Simulation summary

| formula | symmetry | theory | result |
|---|---|---|---|
| chalcopyrite CdSiAs2 | - | GGA-PBEsol | bulk modulus K 67 GPa |
| KSn | C2/c | HSE06 hybrid DFT | calculated Eg^dir 1.28 eV |